First-principles data

compound  symmetry  system  method  remark  result
In3GaP4  P-43m  at 600 K  r2SCAN meta-GGA  -  frequency below which heat is carried (50%) 50 cm-1; frequency below which heat is carried (90%) 97 cm-1
Hf3Ba8Sb4O24  I4/mmm  -  r2SCAN meta-GGA  -  electrons per atom (filled shells, Ba 5p) 5.9; band centre from the valence band top (filled shells, Ba 5p) -10.32 eV; electrons per atom (filled shells, Hf 5d) 1.8; band centre from the valence band top (filled shells, Hf 5d) -3.11 eV; electrons per atom (filled shells, Sb 5s) 0.7; band centre from the valence band top (filled shells, Sb 5s) -7.54 eV
C16H16N2O5S  P2_1  -  r²SCAN+rVV10  -  electrons per atom (filled shells, N 2p) 3.6; band centre from the valence band top (filled shells, N 2p) -4.70 eV; electrons per atom (filled shells, S 3p) 1.6; band centre from the valence band top (filled shells, S 3p) -7.12 eV
TiSc2CaO6  R3  Tm-on-Ca substitution, in the growth environment that most promotes this defect  r²SCAN with HSE06 band edges  further charges may be stable  formation energy with Fermi level in mid gap -1.33 eV
monoclinic indium monoselenide  C2/m  -  r²SCAN+SOC  doubtful: it includes the strain energy of another functional's geometry  energy relative to the P63/mmc structure 33.43 meV/atom
a-HfO2  -  C interstitial defect  HSE06 hybrid DFT  this method missed its lab check; a learned potential made the glass  standard deviation over sites of the vertical level above valence band (charge +3 to +4) 0.48 eV; standard deviation over sites of the vertical level above valence band (charge +3 to +2) 0.33 eV; standard deviation over sites of the vertical level above valence band (charge +1 to +2) 0.46 eV; standard deviation over sites of the vertical level above valence band (charge +1 to 0) 0.43 eV; standard deviation over sites of the vertical level above valence band (charge 0 to +1) 0.22 eV; standard deviation over sites of the vertical level above valence band (charge 0 to -1) 0.31 eV
NdCsTe2  R-3m  -  HSE06 hybrid DFT  4f levels left out  calculated least direct gap 2.62 eV; calculated band gap with spin-orbit coupling 1.59 eV; calculated least direct gap with spin-orbit coupling 2.38 eV
MoBa2O4  Immm  -  r²SCAN+U  the magnetic order is undecided  net magnetic moment 0.0 μB per atom